{"compound": "ZnV13O18", "space_group": "P1", "method": "r2SCAN+U", "energy of formation [eV per atom]": -2.3}
{"compound": "HfZrTiS6", "space_group": "P3m1", "method": "r2SCAN+D3(BJ)", "energy of formation [eV per atom]": -1.8}
{"compound": "Pd3CuGa4", "space_group": "R3", "method": "r2SCAN meta-GGA", "energy of formation [eV per atom]": -0.5}
{"compound": "Ni2Rh", "space_group": "C2/c", "method": "r2SCAN meta-GGA", "energy of formation [eV per atom]": 0.0}
{"compound": "LuNbO4 (lutetium niobate)", "space_group": "Cmcm", "method": "DFT (PBEsol)", "energy of formation [eV per atom]": -3.0}
{"compound": "La2YF3Br6", "space_group": "C2/m", "method": "HSE06+D3(BJ)", "energy of formation [eV per atom]": -3.0}
{"compound": "PtTeSe", "space_group": "P21/m", "method": "r2SCAN+rVV10", "energy of formation [eV per atom]": -0.4}
{"compound": "Sn2Zn2SeTe3", "space_group": "Cm", "method": "PET-MAD-S 1.6 (machine-learned potential)", "energy of formation [eV per atom]": -0.3}